First-principles data

Crystal  Space group  Case  Theory  δ(Ru) relative to metallic Ru [mm/s]  Quadrupole coupling eQV_zz at the Ru site [mm/s]  zz component of the Ru electric-field-gradient tensor in its principal axis system [×10²¹ V/m²]  Ru-site field-gradient asymmetry parameter
SrCoRuP2  I-4m2  99Ru nuclear gamma resonance (NGR) spectrum  r2SCAN  -0.25  0.20  2.59  0.00
Sr2AmRuO6  P2_1/c  99Ru nuclear gamma resonance (NGR) spectrum  r2SCAN  -0.19  0.38  4.89  0.80